DFT results

With SevenNet-0 (machine-learned potential), we obtain for PbSi$_{7}$C$_{8}$ (P3m1, no. 156) a unit-cell volume of 181.5 Å³ and a number of atoms in the cell of 16. With DFT-r2SCAN, we obtain for the lutetium tungsten nitride LuWN$_{3}$ (R3c, no. 161) a unit-cell volume (hexagonal axes, 30 atoms) of 364.2 Å³. With PET-OMAD-S (machine-learned potential), we obtain for SrTe (P63/mmc) a unit-cell volume (Z = 2) of 146.1 Å³. With r2SCAN+rVV10, we obtain for the potassium cadmium arsenide KCdAs (P4/nmm, no. 129) a unit-cell volume of 161.7 Å³ and a number of atoms in the cell of 6. Calculations on the lithium barium arsenide LiBaAs (P$\bar{6}$m2, no. 187) with DFT-PBEsol yield a unit-cell volume (Z = 1) of 79.34 Å³ and a volume per atom of 26.45 Å³. Calculations on the Sc-Ti-Ni compound Sc$_{3}$TiNi$_{4}$ (Fmmm, no. 69) with DFT-PBEsol yield a unit-cell volume of 471.0 Å³ and a number of formula units Z of 4. Calculations on CaSn$_{3}$Se$_{3}$S (Pm$\bar{3}$m, no. 221) with DFT-PBEsol yield a unit-cell volume (Z = 1) of 204.1 Å³. With SG4, we obtain for rock salt AlN a unit-cell volume (8 atoms) of 65.82 Å³ and a volume per atom of 8.228 Å³. Calculations on BaPbHf2O6 (Amm2) with DFT-PBEsol yield a unit-cell volume of 283.1 Å³, a number of formula units Z of 2 and a volume per atom of 14.15 Å³. With rev-vdW-DF2, we obtain for the Y-Ag-Ga compound Y$_{3}$Ag$_{2}$Ga (P4/mmm, no. 123) a unit-cell volume (6 atoms) of 139.8 Å³. Calculations on the Ni-Ag compound Ni$_{3}$Ag (Pmm2, no. 25) with DFT-r2SCAN (remark: doubtful) yield a unit-cell volume of 49.33 Å³ and a number of atoms in the cell of 4. Calculations on the lithium thallium lead chloride LiTlPbCl$_{4}$ (P2$_{1}$/m, no. 11) with r2SCAN+rVV10 yield a unit-cell volume (14 atoms) of 367.1 Å³ and a volume per atom of 26.22 Å³. With TM, we obtain for Mg$_{4}$BC (P3m1, no. 156) a unit-cell volume (Z = 1) of 86.78 Å³ and a volume per atom of 14.46 Å³. Calculations on Hf2SrBaO6 (Fm-3m, cubic) with SevenNet-0 (machine-learned potential) yield a unit-cell volume of 581.0 Å³ and a number of formula units Z of 4. With DFT-PBE, we obtain for the Al-Cu compound AlCu (R$\bar{3}$m, no. 166) a unit-cell volume (hexagonal axes, 6 atoms) of 82.99 Å³. With r2SCAN-L, we obtain for the Pt-Cu-Al compound PtCu$_{3}$Al$_{6}$ (P3m1, no. 156) a unit-cell volume (Z = 1) of 150.4 Å³ and a volume per atom of 15.04 Å³. With r2SCAN+rVV10, we obtain for the magnesium tin telluride Mg$_{2}$SnTe$_{4}$ (I$\bar{4}$, no. 82) a unit-cell volume (Z = 2) of 485.0 Å³ and a volume per atom of 34.64 Å³. With DFT-r2SCAN, we obtain for Zn$_{2}$SnSiAs$_{4}$ (I$\bar{4}$, no. 82) a unit-cell volume of 373.1 Å³ and a number of atoms in the cell of 16. With PET-OMat-S (machine-learned potential), we obtain for Ru$_{5}$Ni$_{2}$Si$_{2}$Ge$_{2}$ (P3m1, no. 156) a unit-cell volume of 151.6 Å³, a number of atoms in the cell of 11 and a volume per atom of 13.78 Å³. With DFT-r2SCAN, we obtain for the indium aluminum arsenide In$_{2}$AlAs$_{3}$ (I$\bar{4}$m2, no. 119) a unit-cell volume (Z = 2) of 317.4 Å³. With DFT-r2SCAN, we obtain for LaCmAu2 (Pnma) a unit-cell volume (16 atoms) of 422.1 Å³. With r2SCAN+U, we obtain for NiTiMoO6 (P21/c) a unit-cell volume (Z = 4) of 383.0 Å³ and a volume per atom of 10.64 Å³. Calculations on the yttrium cobalt phosphide YCo$_{2}$P$_{2}$ (I4/mmm, no. 139) with OFR2 yield a unit-cell volume (10 atoms) of 135.4 Å³. With DFT-PBEsol, we obtain for W2NbHfSi4 (Pmm2, orthorhombic) a unit-cell volume (Z = 1) of 124.5 Å³. Calculations on the Ir-In compound Ir$_{3}$In (Pm$\bar{3}$m, no. 221) with optB86b-vdW yield a unit-cell volume (4 atoms) of 62.41 Å³. With DFT-r2SCAN, we obtain for the calcium magnesium selenide CaMgSe$_{2}$ (R$\bar{3}$m, no. 166) a unit-cell volume (hexagonal axes, Z = 3) of 278.5 Å³. With DFT-r2SCAN, we obtain for CaZrGe$_{2}$O$_{7}$ (C2, no. 5) a unit-cell volume (22 atoms) of 296.7 Å³. With DFT-HSE06, we obtain for the Ti-V-Sn compound Ti$_{2}$VSn (P4/mmm, no. 123) a unit-cell volume (4 atoms) of 66.90 Å³ and a volume per atom of 16.73 Å³. Calculations on inverse Heusler Mn$_{2}$FeAl with HSE12 (remark: doubtful) yield a unit-cell volume (16 atoms) of 249.6 Å³ and a volume per atom of 15.60 Å³. With DFT-PBEsol, we obtain for the sodium neodymium selenide NaNdSe$_{2}$ (R$\bar{3}$m, no. 166) a unit-cell volume (hexagonal axes) of 315.5 Å³ and a number of atoms in the cell of 12. With DFT-PBEsol, we obtain for the scandium aluminum nitride Sc$_{3}$AlN (Pm$\bar{3}$m, no. 221) a unit-cell volume (5 atoms) of 83.50 Å³. Calculations on the lanthanum copper germanide La$_{2}$CuGe (Fm$\bar{3}$m, no. 225) with SevenNet-l3i5 (machine-learned potential) yield a unit-cell volume of 407.4 Å³, a number of formula units Z of 4 and a volume per atom of 25.46 Å³.